crystal	symmetry	system	method	remark	result
Cs2AgBaBr5	Cmc2_1	-	r2SCAN+rVV10	-	electron effective mass for density of states calculations 0.41 m₀; effective density of states in the conduction band at 300 K 6.7e+18 cm⁻³; energy of the next conduction band above the lowest one 0.49 eV; hole mass 1.9 m₀; density of states effective mass of holes 2.8 m₀; effective density of states in the valence band at 300 K 1.2e+20 cm⁻³
SrSnOTe	Pnma	hole transport	HSE06+SOC	-	peak relaxation-time-normalized power factor at 300 K 5.1 ×10¹⁰ W/(m K² s); peak relaxation-time-normalized power factor at 600 K 14 ×10¹⁰ W/(m K² s); peak relaxation-time-normalized power factor at 900 K 25 ×10¹⁰ W/(m K² s)
BeGeAsP	Cc	-	r2SCAN+SOC	The undoped crystal's own electrons and holes change the coefficient by 10 μV/K or more up to 10¹⁸ per cm³ at 900 K, and the second set's often at heavier doping and lower temperature too. Those values hang on the gap, and on giving electrons and holes the same relaxation time. r2SCAN usually makes a gap too narrow. HSE06 gives these bands a gap of 1.33 eV	Seebeck coefficient along the maximum-conductivity direction at zero doping and T = 600 K 185 uV/K; Seebeck coefficient along the maximum-conductivity direction at zero doping and T = 900 K 110 uV/K; 600 K undoped thermopower along the axis of second-highest σ -105 uV/K; 900 K undoped thermopower along the axis of second-highest σ -32 uV/K; undoped Seebeck coefficient along the third-best conducting direction at 600 K 14 uV/K; undoped Seebeck coefficient along the third-best conducting direction at 900 K 84 uV/K
Mo2Ag2CoAl3	P4mm	-	r²SCAN	-	ρ 7.534 g/cm^3; average nearest-neighbor distance ⟨dNN⟩ 2.667 Å; lattice constant a 3.770 Å; c-axis lattice parameter 8.490 Å; average Co-site bond length (12 nearest neighbors) 2.750 Å
HfGaGe	Cmcm	(021) surface	r²SCAN	-	γ_surf 1.38 J/m²
Se-doped Er3Si5(11-21)/Si(001) interface (Se on Si site)	-	2D concentration of 1.69×10¹⁴ atoms per cm²	HSE	another sort of site lies lower; a lone dopant may differ; an idealized interface; the same calculation in r2SCAN failed its lab check	segregation energy from bulk Si -2.76 eV; segregation energy from bulk Er3Si5 -0.16 eV; energy to move the dopant from the silicon interior to the Er3Si5 interior -2.59 eV
Sr2PtAu	Amm2	-	r²SCAN	-	computed band gap 0.00 eV
LaNi5Sn2	Immm	Mössbauer hyperfine parameters of 119Sn	r²SCAN	-	Sn IS vs. CaSnO3 or SnO2 1.70 mm/s; quadrupolar splitting for Sn 1.10 mm/s; principal component of the electric field gradient at the tin site -13.1 ×10²¹ V/m²; EFG asymmetry parameter η at the Sn site 0.30
LiTlO	Pmmn	-	r2SCAN+rVV10 shifted to the HSE06 gap	-	refractive index in the long-wavelength limit 2.73; ε_inf 7.44; 589 nm refractive index 4.09; optical anisotropy Δn in the long-wavelength limit 0.207; birefringence at 589 nm 1.600; direct absorption onset at α = 1 μm⁻¹ 1.61 eV
Y2Ni3IrGa4	P-4m2	-	r²SCAN	-	4s orbital population per Ga atom (occupied states) 1.2; Ga 4s-band center vs. EF (occupied states) -6.95 eV; 4p orbital population per Ga atom (occupied states) 2.4; Ga 4p-band center vs. EF (occupied states) -3.11 eV
FeBrO2	P2/c	-	r2SCAN+U	-	3d orbital population per Fe atom (occupied states) 5.6; iron 3d band centre (filled states only, valence band top at zero) -7.69 eV; 4p orbital population per Br atom (occupied states) 4.6; bromine 4p band centre (filled states only, valence band top at zero) -3.32 eV; 2p orbital population per O atom (occupied states) 5.0; oxygen 2p band centre (filled states only, valence band top at zero) -4.78 eV
(100) Cu5Al2Si surface	I4/mmm	3.8 Å slab	r2SCAN+D4	-	DOS within ~0.2 eV of EF 0.425 states/eV per atom
Mg2RuB6	Pbam	-	r²SCAN	-	ε2 at 3 eV excluding the intraband (Drude) term 11; ε2 at 5 eV excluding the intraband (Drude) term 8.9
Hf4MnRu5	P4/mmm	-	r²SCAN	-	stiffness matrix element C11 375 GPa; stiffness matrix element C12 119 GPa; stiffness matrix element C13 112 GPa; stiffness matrix element C33 371 GPa; stiffness matrix element C44 85.4 GPa; stiffness matrix element C66 92.6 GPa
Au14ZnIn	P4/mmm	-	r²SCAN	-	ε′(633 nm) -13; imaginary part of the dielectric function at 633 nm 3.3
Al3B3As4Sb2	P3m1	-	GGA-PBEsol	-	computed energy of the lowest unoccupied state relative to the highest occupied state 0.000 eV